DFT results

Q: What does PBEsol, Reuss's bound at 300 K give for LaRuB4 [Cmmm]?
A: The PBEsol Reuss bulk modulus KR at 300 K is 203.7 GPa.

Q: What does PBEsol, Reuss's bound at 300 K give for Zr2TaCN2 [R3m]?
A: The PBEsol Reuss bulk modulus KR at 300 K is 269 GPa.

Q: What does PBEsol, Reuss's bound at 300 K give for LaOsSi3 [I4mm]?
A: The PBEsol Reuss bulk modulus KR at 300 K is 124 GPa.

Task: estimate the PBEsol, Reuss's bound at 300 K result for MoZn9 [R-3m].
Answer: PBEsol Reuss bulk modulus KR at 300 K 104.7 GPa